Formula & Space group & Case & Functional & Remark & Result \\
\hline
Mg3BeAs2O & P4/mmm, no. 123 & - & TPSS & - & average volume per atom 19 A^3/atom \\
C3H12NNaO8P2 & P-1, no. 2 & nitrogen monovacancy, equilibrated with the crystal's decomposition phases & r²SCAN+rVV10 with HSE06 band edges & further charges may be stable & energy of formation for net charge -1 with the electron chemical potential at the VBM 3.56 eV \\